Simulation summary

| compound | space group | case | method | remark | result |
|---|---|---|---|---|---|
| phase II phosphorus pentachloride | - | - | r²SCAN+rVV10 | - | electron mass (in the ab plane) 16 m_e; electron mass (along c) 0.76 m_e |
| Cs$_{3}$RbPb$_{5}$Po(CO$_{3}$)$_{4}$F$_{4}$ | R3m | - | r²SCAN | - | theoretical band gap 1.4 eV |
| Ni$_{3}$Cu (20$\bar{1}$) surface | C2/m | terminated by a half-occupied layer of Cu over Ni | r²SCAN | - | work function 4.6 eV |
| RbLi2(BH4)3 | P6222 | electrons in the conduction band | HSE06 + SOC | - | Seebeck coefficient at 900 K (doping 1e+18 per cm³) -552 μV/K; Seebeck coefficient at 900 K (doping 1e+19 per cm³) -354 μV/K; Seebeck coefficient at 900 K (doping 1e+20 per cm³) -170 μV/K; Seebeck coefficient at 900 K (doping 1e+21 per cm³) -47 μV/K |
| glassy 25.9In$_{2}$O$_{3}$-35HfO$_{2}$-14Ga$_{2}$O$_{3}$-25.2ZnO (mol%) | - | - | r²SCAN+rVV10 | a learned potential made the glass | density 7.09 g/cm³ |
| CrMn$_{2}$Ni | Fm$\bar{3}$m | - | AM05 | doubtful | theoretical band gap 0.0 eV |
| amorphous Si32Ge13Te55 | - | - | r²SCAN+rVV10 | a learned potential made the glass | density 4.53 g/cm³ |
| CuZn$_{2}$AlTe$_{4}$ | I$\bar{4}$2m | - | r²SCAN | - | electronic permittivity by r2SCAN 8.22 |
| TiAl7 | P4/nmm | (114) surface | r²SCAN | - | surface energy 1.1 J/m2 |
| Ca2Ni3IrSb4 | P-4m2 | 121Sb Mössbauer spectrum | r²SCAN | - | mean isomer shift against InSb 1.23 mm/s |
| devitrite (Na$_{2}$Ca$_{3}$Si$_{6}$O$_{16}$) | - | - | r²SCAN | - | elastic constant (C45) 0.8 GPa; elastic constant (C46) -5.3 GPa; elastic constant (C56) 1.1 GPa |
| Cu$_{2}$ZnF$_{8}$ | P4/mcc | - | r²SCAN | - | gap slope with pressure -13.0 meV/GPa; theoretical gap slope with log volume 0.58 eV; theoretical least direct gap slope with log volume 1.08 eV; hydrostatic bulk modulus 44.8 GPa |
| Ti5FeSb3 | P63/mcm | - | r²SCAN | - | bulk modulus 122 GPa |
| Fr$_{2}$NaSbF$_{6}$ | Fm$\bar{3}$m | - | r²SCAN shifted to the HSE06 gap + SOC | - | refractive index at long wavelengths 1.67; electronic permittivity 2.77; refractive index at 589 nm 1.69; Abbe number 35; onset of direct absorption at 1 per μm 5.51 eV; theoretical onset above band gap 0.37 eV |
| CsPaMoO$_{6}$ | Imma | - | r²SCAN | - | field gradient Vzz (Mo) 4.50 ×10²¹ V/m²; field gradient's asymmetry (Mo) 0.11; quadrupole coupling size (Mo) 2.39 MHz; highest NQR line (Mo) 0.716 MHz |
| MnGeOS | P4/nmm | - | r²SCAN | - | field gradient Vzz (S) 2.04 ×10²¹ V/m²; field gradient's asymmetry (S) 0.00; quadrupole coupling size (S) 3.42 MHz; highest NQR line (S) 1.71 MHz |
| Sm3WO6(BO3) | P63 | - | HSE | 4f levels left out | theoretical band gap 4.9 eV |
| Ca2ScO3 | I4/mmm | - | r²SCAN | - | surface energy of the lowest termination of the easiest face 0.63 J/m² |
| CuHg$_{2}$InSe$_{4}$ | I$\bar{4}$2m | - | BLYP+D3(BJ) | - | lowest optical phonon at the zone centre (negative if imaginary) 17.05 cm⁻¹ |
| LiBa2Ge3 | Fddd | - | r²SCAN shifted to the HSE06 gap | - | refractive index at long wavelengths 4.87; electronic permittivity 23.7; refractive index at 589 nm 3.43; birefringence at long wavelengths 1.740; birefringence at 589 nm 0.166; onset of direct absorption at 1 per μm 0.28 eV |
| Hf$_{4}$In$_{5}$Ga$_{2}$ | P2/m | - | r²SCAN | - | mean Bader basin volume (Hf) 17.3 Å³; mean Bader basin volume (In) 23.9 Å³; mean Bader basin volume (Ga) 19.2 Å³ |
| SmIrGe$_{2}$ | Immm | - | r²SCAN | - | bulk modulus 130 GPa |
| sodium tellurate dihydrate | C2/c | - | r²SCAN+rVV10 | - | electron mass (normal to the ab plane) 0.53 m_e; electron mass (along a) 0.54 m_e; electron mass (along b) 0.56 m_e |
| SrCa$_{2}$P$_{2}$ (0001) surface | P$\bar{3}$m1 | terminated by Ca over P, from the bulk band edges | HSE | - | surface electron affinity 0.8 eV |